Computed values

orthorhombic LiCuS (Cmme) by DFT-HSE06 -> magnetic moment 0.00 μB per formula unit
BaCaHg2O4 (R-3m) by HSEsol -> magnetic moment 0.00 μB per formula unit
tetragonal MnPdNiGa (I4̄m2) by DFT (LDA) (remark: another spin order may be lower) -> magnetic moment 4.01 μB per formula unit
tetragonal Y₂FeAg (P4/mmm) by DFT-PBEsol -> total spin moment per formula unit 0.00 μB
rhombohedral KBiTe₂ (R3̄m) by r2SCAN+rVV10 -> net moment 0.00 μB/formula unit
BaYCuTe3 (Cmcm) by DFT-r2SCAN -> net magnetic moment 0.00 μB/formula unit
monoclinic SnSiSe₃ (C2/m) by r2SCAN+rVV10 -> magnetic moment per formula unit 0.00 μB
tetragonal Y₂Mg₂Ru (I4/mmm) by DFT-r2SCAN -> total spin moment 0.00 μB per formula unit